Calculated properties

orthorhombic GdPS in Pnma | r2SCAN and PBEsol | position of the strongest infrared absorption band 234 cm^-1 | maximum IR mode intensity 309 km/mol | summed IR intensity ΣI_IR 1023 km/mol | frequency of the highest polar LO mode 392 cm^-1